Calculated properties

Formula	Space group	Theory	Remark	Result
Cr2S4V	Cm, no. 8	r²SCAN and HSE06	-	elastic stiffness constant C46 13.0 GPa
Mo2Nb2Ta3	R-3m, no. 166	r²SCAN	-	elastic stiffness constant C11 273 GPa; elastic stiffness constant C12 182 GPa; elastic stiffness constant C13 165 GPa; elastic stiffness constant C33 326 GPa; elastic stiffness constant C44 68.7 GPa; elastic stiffness constant C14 -21.4 GPa
BiCMg2Y	P4/mmm, no. 123	r²SCAN	-	elastic stiffness constant C11 147 GPa; elastic stiffness constant C12 55.9 GPa; elastic stiffness constant C13 35.0 GPa; elastic stiffness constant C33 157 GPa; elastic stiffness constant C44 62.8 GPa; elastic stiffness constant C66 85.1 GPa
AgGaP2Se6	P-31c, no. 163	r²SCAN+rVV10	-	elastic stiffness constant C11 96.3 GPa; elastic stiffness constant C12 38.7 GPa; elastic stiffness constant C13 8.3 GPa; elastic stiffness constant C33 31.8 GPa; elastic stiffness constant C44 8.0 GPa; elastic stiffness constant C15 -2.1 GPa
Y3Ni4Ga2	C2/m	r²SCAN	-	elastic stiffness constant C44 60.9 GPa; elastic stiffness constant C55 27.7 GPa; elastic stiffness constant C66 29.5 GPa; elastic stiffness constant C15 -8.8 GPa; elastic stiffness constant C25 2.9 GPa; elastic stiffness constant C35 10.8 GPa
B6InMnO18Sr6	P-1, no. 2	r²SCAN+U	-	elastic stiffness constant C44 59.1 GPa; elastic stiffness constant C55 45.9 GPa; elastic stiffness constant C66 56.8 GPa; elastic stiffness constant C14 8.1 GPa; elastic stiffness constant C15 3.1 GPa; elastic stiffness constant C16 15.6 GPa
Hf3NZr	Cm, no. 8	r²SCAN	-	elastic stiffness constant C44 46.8 GPa; elastic stiffness constant C55 76.6 GPa; elastic stiffness constant C66 82.9 GPa; elastic stiffness constant C15 -0.3 GPa; elastic stiffness constant C25 1.5 GPa; elastic stiffness constant C35 -1.8 GPa
CoFeO5P	Pnma, no. 62	r²SCAN+U	-	elastic stiffness constant C44 77.3 GPa; elastic stiffness constant C55 54.2 GPa; elastic stiffness constant C66 55.1 GPa
MnRhPd6	C2/m	r²SCAN	-	elastic stiffness constant C11 265 GPa; elastic stiffness constant C12 153 GPa; elastic stiffness constant C13 117 GPa; elastic stiffness constant C22 229 GPa; elastic stiffness constant C23 149 GPa; elastic stiffness constant C33 267 GPa
Ag2GeMgSe4	I-4, no. 82	r²SCAN+rVV10 and r²SCAN	-	elastic stiffness constant C16 0.0 GPa
CuPO3F·2H2O	P2_1/c, no. 14	r²SCAN+rVV10	-	elastic stiffness constant C44 34.9 GPa; elastic stiffness constant C55 14.1 GPa; elastic stiffness constant C66 14.3 GPa; elastic stiffness constant C15 -0.6 GPa; elastic stiffness constant C25 5.2 GPa; elastic stiffness constant C35 -13.2 GPa
AlMo4Ti	C2/m, no. 12	r²SCAN	-	elastic stiffness constant C11 287 GPa; elastic stiffness constant C12 139 GPa; elastic stiffness constant C13 149 GPa; elastic stiffness constant C22 339 GPa; elastic stiffness constant C23 120 GPa; elastic stiffness constant C33 317 GPa
TiTaMoO6	P-31c	r²SCAN+U	-	elastic stiffness constant C11 389 GPa; elastic stiffness constant C12 170 GPa; elastic stiffness constant C13 131 GPa; elastic stiffness constant C33 216 GPa; elastic stiffness constant C44 115 GPa; elastic stiffness constant C15 27.0 GPa
W2Ga2Al7	C2/m	r²SCAN	-	elastic stiffness constant C11 155 GPa; elastic stiffness constant C12 89.3 GPa; elastic stiffness constant C13 103 GPa; elastic stiffness constant C22 227 GPa; elastic stiffness constant C23 90.5 GPa; elastic stiffness constant C33 167 GPa
CsGaH2	Pnma, no. 62	r²SCAN	-	elastic stiffness constant C44 12.3 GPa; elastic stiffness constant C55 12.4 GPa; elastic stiffness constant C66 9.5 GPa
trirutile LiNbO6W	-	r²SCAN	-	elastic stiffness constant C11 223 GPa; elastic stiffness constant C12 132 GPa; elastic stiffness constant C13 59.8 GPa; elastic stiffness constant C33 158 GPa; elastic stiffness constant C44 45.9 GPa; elastic stiffness constant C66 173 GPa
GaInS3SeZn	P1, no. 1	r²SCAN	-	elastic stiffness constant C24 -3.2 GPa; elastic stiffness constant C25 0.0 GPa; elastic stiffness constant C26 0.5 GPa; elastic stiffness constant C34 -2.7 GPa; elastic stiffness constant C35 -2.5 GPa; elastic stiffness constant C36 -0.2 GPa
Ba2CuO2Se	P4/mmm, no. 123	r²SCAN	-	elastic stiffness constant C11 137 GPa; elastic stiffness constant C12 63.3 GPa; elastic stiffness constant C13 33.6 GPa; elastic stiffness constant C33 102 GPa; elastic stiffness constant C44 33.0 GPa; elastic stiffness constant C66 57.4 GPa
Ca3Mg3Sr2	Immm, no. 71	r²SCAN	-	elastic stiffness constant C44 8.9 GPa; elastic stiffness constant C55 20.0 GPa; elastic stiffness constant C66 18.8 GPa
Mo2IrPt	Pmm2	r²SCAN	-	elastic stiffness constant C11 606 GPa; elastic stiffness constant C12 169 GPa; elastic stiffness constant C13 168 GPa; elastic stiffness constant C22 621 GPa; elastic stiffness constant C23 194 GPa; elastic stiffness constant C33 556 GPa
Ba2SnS4	P21/c	r²SCAN+rVV10	-	elastic stiffness constant C11 52.4 GPa; elastic stiffness constant C12 36.1 GPa; elastic stiffness constant C13 25.5 GPa; elastic stiffness constant C22 49.5 GPa; elastic stiffness constant C23 26.1 GPa; elastic stiffness constant C33 72.0 GPa
Al2MgS6Te	C2/c, no. 15	r²SCAN	-	elastic stiffness constant C44 31.5 GPa; elastic stiffness constant C55 23.5 GPa; elastic stiffness constant C66 24.7 GPa; elastic stiffness constant C15 -0.8 GPa; elastic stiffness constant C25 -3.3 GPa; elastic stiffness constant C35 1.5 GPa
N4SiSnZn2	I-4, no. 82	r²SCAN	-	elastic stiffness constant C16 -1.8 GPa
Au2F8Sb	C2/m, no. 12	r²SCAN+rVV10	-	elastic stiffness constant C11 44.9 GPa; elastic stiffness constant C12 13.0 GPa; elastic stiffness constant C13 33.4 GPa; elastic stiffness constant C22 119 GPa; elastic stiffness constant C23 20.7 GPa; elastic stiffness constant C33 50.7 GPa
AgAs2O8Sr2	C2/m, no. 12	r²SCAN	-	elastic stiffness constant C46 9.3 GPa
Ca2CrO3(PO4)	Cm	r²SCAN+U	-	elastic stiffness constant C44 44.1 GPa; elastic stiffness constant C55 51.0 GPa; elastic stiffness constant C66 28.9 GPa; elastic stiffness constant C15 -7.1 GPa; elastic stiffness constant C25 23.7 GPa; elastic stiffness constant C35 3.9 GPa
C12H18Cl2N2O2	P-1, no. 2	r²SCAN+rVV10	-	elastic stiffness constant C45 0.3 GPa; elastic stiffness constant C46 -1.6 GPa; elastic stiffness constant C56 -1.8 GPa
LiZnBO3	P-1	r²SCAN	-	elastic stiffness constant C11 251 GPa; elastic stiffness constant C12 72.9 GPa; elastic stiffness constant C13 111 GPa; elastic stiffness constant C22 99.4 GPa; elastic stiffness constant C23 82.8 GPa; elastic stiffness constant C33 196 GPa
Ag2LaZn	C2/c, no. 15	r²SCAN	elastically unstable	elastic stiffness constant C44 -7.5 GPa; elastic stiffness constant C55 25.6 GPa; elastic stiffness constant C66 25.2 GPa; elastic stiffness constant C15 0.0 GPa; elastic stiffness constant C25 10.8 GPa; elastic stiffness constant C35 -10.6 GPa
Pt4Sc5Si6	Immm, no. 71	r²SCAN	-	elastic stiffness constant C44 90.1 GPa; elastic stiffness constant C55 77.6 GPa; elastic stiffness constant C66 92.4 GPa
Sc5Si3	I4/mcm, no. 140	r²SCAN	-	elastic stiffness constant C11 204 GPa; elastic stiffness constant C12 53.0 GPa; elastic stiffness constant C13 47.4 GPa; elastic stiffness constant C33 120 GPa; elastic stiffness constant C44 31.3 GPa; elastic stiffness constant C66 82.9 GPa
C2H6N4O	P21/c	r²SCAN+rVV10	-	elastic stiffness constant C44 13.0 GPa; elastic stiffness constant C55 11.7 GPa; elastic stiffness constant C66 6.9 GPa; elastic stiffness constant C15 3.5 GPa; elastic stiffness constant C25 6.0 GPa; elastic stiffness constant C35 12.4 GPa